Computed values

crystal; symmetry; method; unit cell volume [Å³]; number of atoms in the cell
GaAl2N3; I-4m2; PET-OMat-S (machine-learned potential); 132.1; 12